{"formula": "YPd2Ge2", "sg": "P4/nmm", "xc": "HSE06 hybrid DFT", "unit cell volume (10 atoms) [Å³]": 183.0, "volume per atom [Å³]": 18.30}
{"formula": "TiNb2CN2", "sg": "P3m1", "xc": "PET-OMat-S (machine-learned potential)", "unit cell volume (Z = 1) [Å³]": 65.83, "volume per atom [Å³]": 10.97}
{"formula": "HgTe", "sg": "F-43m", "xc": "DFT (PBEsol)", "unit cell volume (8 atoms) [Å³]": 278.0}
{"formula": "TiCoNiAl", "sg": "F-43m", "xc": "DFT (PBEsol)", "unit cell volume (Z = 4) [Å³]": 194.9}
{"formula": "Ba6LaO7", "sg": "I4/mmm", "xc": "SCAN", "unit cell volume [Å³]": 575.4, "number of formula units Z": 2}
{"formula": "CsSiSe3", "sg": "P-1", "xc": "HSE06 hybrid DFT", "unit cell volume [Å³]": 347.6, "number of formula units Z": 2}
{"formula": "Nb2MoO6", "sg": "P21/c", "xc": "r2SCAN meta-GGA", "unit cell volume (36 atoms) [Å³]": 414.0}
{"formula": "Au5Ag6Sn3", "sg": "P3m1", "xc": "SevenNet-0 (machine-learned potential)", "unit cell volume [Å³]": 279.6, "number of formula units Z": 1}
{"formula": "Pt5AlP", "sg": "P4/mmm", "xc": "PET-OMAD-S (machine-learned potential)", "unit cell volume (Z = 1) [Å³]": 103.2}
{"formula": "MgZnSe2", "sg": "I-42d", "xc": "MS-B86bl", "unit cell volume (16 atoms) [Å³]": 401.9, "volume per atom [Å³]": 25.12}
{"formula": "Rb2Pa2Te5", "sg": "Cmce", "xc": "r2SCAN+rVV10", "unit cell volume [Å³]": 1279, "number of formula units Z": 4, "volume per atom [Å³]": 35.53}
{"formula": "Ba3Al5", "sg": "P63/mmc", "xc": "r2SCAN meta-GGA", "unit cell volume (Z = 2) [Å³]": 469.4, "volume per atom [Å³]": 29.34}
{"formula": "ordered Na0.5Li0.5FeSb", "sg": "P4mm", "xc": "MACE-MPA-0 (machine-learned potential)", "unit cell volume (6 atoms) [Å³]": 122.9, "volume per atom [Å³]": 20.49}
{"formula": "aluminium antimonide (AlSb)", "sg": "F-43m", "xc": "HSE06 hybrid DFT", "unit cell volume [Å³]": 235.0, "number of formula units Z": 4}
{"formula": "cubic Laves phase LaRu2", "xc": "DFT (PBEsol)", "unit cell volume (24 atoms) [Å³]": 439.1}
{"formula": "RbTaTe3", "sg": "P63/mmc", "xc": "r2SCAN+rVV10", "unit cell volume (10 atoms) [Å³]": 341.4}
{"formula": "HfSTe", "sg": "P63mc", "xc": "PBE+D3(BJ)", "unit cell volume [Å³]": 151.0, "number of formula units Z": 2}
{"formula": "ordered Sn0.2Si0.3Ge0.5", "sg": "R3m", "xc": "GFN1-xTB (tight binding)", "unit cell volume (hexagonal axes, 30 atoms) [Å³]": 753.7}
{"formula": "InGa5ScN7", "sg": "R3m", "xc": "PET-MAD-S 1.6 (machine-learned potential)", "unit cell volume (hexagonal axes, Z = 3) [Å³]": 519.9, "volume per atom [Å³]": 12.38}
{"formula": "BaHgS2", "sg": "Pmc21", "xc": "r2SCAN+rVV10", "unit cell volume [Å³]": 451.5, "number of atoms in the cell": 16}
{"formula": "ordered TlGaSe1.5Te0.5", "sg": "P3m1", "xc": "PBE+D3(BJ)", "unit cell volume (8 atoms) [Å³]": 228.9}
{"formula": "WSe3", "sg": "P4/ncc", "xc": "GFN1-xTB (tight binding)", "remark": "doubtful: it relaxed to a cell whose proportions differ from the given one's by over 8%", "unit cell volume [Å³]": 414.3, "number of formula units Z": 4}
{"formula": "antiperovskite Co3AlC", "xc": "DFT (PBEsol)", "unit cell volume (5 atoms) [Å³]": 49.78, "volume per atom [Å³]": 9.956}
{"formula": "BaFeSeO6", "sg": "P312", "xc": "HSE06 hybrid DFT", "unit cell volume (Z = 1) [Å³]": 120.4}
{"formula": "2H β-gallium monoselenide", "xc": "HSE06+D3", "unit cell volume (Z = 4) [Å³]": 189.4, "volume per atom [Å³]": 23.68}
{"formula": "Y2Pt3InGa4", "sg": "P-4m2", "xc": "r2SCAN meta-GGA", "unit cell volume [Å³]": 190.9, "number of formula units Z": 1}
{"formula": "Mg3WN4", "sg": "Pmn21", "xc": "r2SCANh", "unit cell volume [Å³]": 204.3, "number of formula units Z": 2}
{"formula": "Ti2NbSnS8", "sg": "P-1", "xc": "rev-vdW-DF2", "unit cell volume (Z = 1) [Å³]": 246.6, "volume per atom [Å³]": 20.55}
{"formula": "NaIn2Cl3", "sg": "C2/m", "xc": "rev-vdW-DF2", "unit cell volume (12 atoms) [Å³]": 347.9}
{"formula": "AlSI", "sg": "Pmn21", "xc": "HSE06+D3(BJ)", "unit cell volume (6 atoms) [Å³]": 168.5}
{"formula": "Pb2Cd4Se3Te3", "sg": "Cm", "xc": "HSE06 hybrid DFT", "unit cell volume [Å³]": 813.9, "number of formula units Z": 2}
{"formula": "GeSi2O6", "sg": "C2", "xc": "SevenNet-l3i5 (machine-learned potential)", "unit cell volume [Å³]": 245.7, "number of formula units Z": 2, "volume per atom [Å³]": 13.65}